First-principles data

## LiZn(CO3)(OH) (Pmn21)
DFT-r2SCAN results
3d-projected electron count per Zn site in the occupied bands: 9.9
Zn 3d-band center vs. VBM (occupied states): -4.05 eV
1s-projected electron count per H site in the occupied bands: 0.3
H 1s-band center vs. VBM (occupied states): -6.23 eV
2p-projected electron count per C site in the occupied bands: 1.4
C 2p-band center vs. VBM (occupied states): -6.02 eV

## Sr2ZnMoN4 (Pmmn)
r2SCAN shifted to the HSE06 gap results
n(0): 2.43
high-frequency dielectric constant: 5.89
index of refraction n for 589 nm light: 2.57
long-wavelength birefringence: 0.140
Δn at 589 nm: 0.213
absorption threshold for vertical transitions at α = 1 μm⁻¹: 2.60 eV

## Sr4HfN4 (P-1)
DFT-r2SCAN results
5d-projected electron count per Hf site in the occupied bands: 2.6
Hf 5d-band center vs. VBM (occupied states): -2.07 eV
2p-projected electron count per N site in the occupied bands: 4.6
N 2p-band center vs. VBM (occupied states): -1.20 eV

## TiPtSi (F-43m)
WC results
calculated direct band gap: 1.728 eV

## RbUBr5 (C2/c)
r2SCAN+U results
density of states effective mass for electrons: 15 mₑ
conduction band effective density of states N_c at 300 K: 1.4e+21 cm^-3
energy separation to the next conduction band of the same spin: 0.21 eV
hole effective mass m_p*: 20 mₑ
hole DOS effective mass: 9.0 mₑ
effective DOS N_v (T = 300 K): 6.8e+20 cm^-3

## Ag2PbGeS2Se2 (C2)
PET-MAD-S 1.6 (machine-learned potential) results
formation energy: -0.39 eV per atom

## ordered Cs0.5Rb0.5YS2 (P-6m2)
r2SCAN+rVV10 shifted to the HSE06 gap results
absorption threshold for vertical transitions at α = 1 μm⁻¹: 3.91 eV
calculated absorption onset relative to the band gap: 0.69 eV
absorption threshold for vertical transitions at α = 10 μm⁻¹: 4.00 eV
optical absorption coefficient for vertical transitions at a wavelength of 589 nm: 0.00 per μm
ideal PCE at 0.5 μm absorber thickness (direct transitions only): 0.1 %

## Rb2GeIr3O12 (R-3m)
DFT-r2SCAN results
energy gain of the lowest magnetic state found (collinear or noncollinear) over the trial's own order: 0.0 meV per magnetic atom
energy gain of noncollinear order at fixed geometry: 0.0 meV per magnetic atom
E(lowest collinear) − E(noncollinear): 0.0 meV per magnetic atom
energy gain of noncoplanar order over the lowest coplanar or collinear state: 0.0 meV per magnetic atom
E_FM − E_min (minimum over collinear and non-collinear orders): 19 meV per magnetic atom
magnetisation μ₀M with spins free to rotate: 0.00 T